compound, space group, functional, result
Y2Cu10Sb2H, P-4m2, r2SCAN, cell volume (Z = 1) 222.2 Å³
orthorhombic NaInI₄, F222, PBE, unit cell volume 6781 Å³; number of formula units Z 12
trigonal CsSrMn₂Cl₈, P-3, r2SCAN+U+rVV10, volume of the unit cell (12 atoms) 355.1 Å³
Fe5Rh, C2/m, r2SCAN, cell volume 147.4 Å³; number of atoms in the cell 12
Rb2NaTaS4, P-1, r2SCAN+rVV10, volume of the unit cell (Z = 2) 469.9 Å³; volume per atom 29.37 Å³
monoclinic BaSr₃Ag₄In₄, Pm, PET-OMat-S (machine-learned potential), cell volume 350.5 Å³; number of atoms in the cell 12
tetragonal K₂NiBr₂Cl₄, I4/mmm, r2SCAN+U+rVV10, volume of the conventional unit cell (Z = 2) 450.5 Å³; volume per atom 25.03 Å³
tetragonal BaCaTi₂O₆, P4/mmm, PBEsol, cell volume V (10 atoms) 119.6 Å³